Ag2TiGeO5 in Cmc21 / DFT-r2SCAN / density 6.15 g/cm³
CdAs$_4$ in No. 92 / r2SCAN+rVV10 / density 5.67 g/cm³ / energy above competing phases -1 meV/atom / cohesive energy 2.79 eV/atom
amorphous Ga66In34 oxide / r2SCAN+rVV10 (remark: a learned potential made the glass) / density 5.89 g/cm³
CuMgNi$_2$O$_4$ in No. 12 / r2SCAN+U / density 5.97 g/cm³ / energy above competing phases 36 meV/atom
amorphous Si$_{0.78}$Ge$_{0.12}$Al$_{0.1}$O$_{1.95}$ / r2SCAN+rVV10 (remark: a learned potential made the glass) / density 2.418 g/cm³ / Young's modulus 65.264 GPa / mean coordination of the cations 3.994 / mean bond length 1.647 Å / formation energy -2.811 eV/atom
amorphous Hf52Al48 oxynitride with 20% N / r2SCAN+rVV10 (remark: a learned potential made the glass) / density 7.094 g/cm³ / Young's modulus 169.416 GPa / mean coordination of the cations 5.298 / mean bond length 1.999 Å / formation energy -3.067 eV/atom
WMo$_2$O$_6$ in No. 136 / DFT-r2SCAN / density 7.83 g/cm³ / energy above competing phases 61 meV/atom / cohesive energy 6.08 eV/atom
Rh$_3$ZnGeTe in No. 129 / DFT-r2SCAN / density 9.12 g/cm³ / energy above competing phases 90 meV/atom / cohesive energy 4.42 eV/atom / states at Fermi level 0.33 per eV per atom
amorphous Ga$_{0.78}$Sn$_{0.22}$O$_{1.61}$ / r2SCAN+rVV10 (remark: a learned potential made the glass) / density 5.609 g/cm³ / Young's modulus 123.074 GPa / mean coordination of the cations 4.874 / mean bond length 1.940 Å / formation energy -1.928 eV/atom
YIr3P in I4mm / DFT-r2SCAN / density 13.96 g/cm³ / energy above competing phases -4 meV/atom / cohesive energy 6.66 eV/atom / states at Fermi level 0.51 per eV per atom
TcC in No. 221 / DFT-r2SCAN / density 7.98 g/cm³ / cohesive energy 6.33 eV/atom / states at Fermi level 0.587 per eV per atom
amorphous Ta$_{0.51}$Si$_{0.29}$La$_{0.15}$Hf$_{0.05}$O$_{2.18}$ / r2SCAN+rVV10 (remark: a learned potential made the glass) / density 6.027 g/cm³ / Young's modulus 78.605 GPa / mean coordination of the cations 5.441 / mean bond length 2.011 Å / formation energy -3.148 eV/atom
amorphous Si$_{0.95}$Li$_{0.05}$O$_{1.925}$ / r2SCAN+rVV10 (remark: a learned potential made the glass) / density 2.25 g/cm³
Ca$_2$NiPdO$_6$ in No. 148, R$\bar{3}$ ordering, 0% unlike pairs / DFT-HSE06 / density 4.789 g/cm³ / mean distance to the nearest neighbour 1.988 Å / lattice constant a 5.218 Å / lattice constant c 30.11 Å
Fe$_2$IrGa in No. 216 / DFT-r2SCAN / density 12 g/cm³
Y$_2$HfO$_5$ in No. 62 / DFT-r2SCAN / density 6.39 g/cm³ / cohesive energy 7.40 eV/atom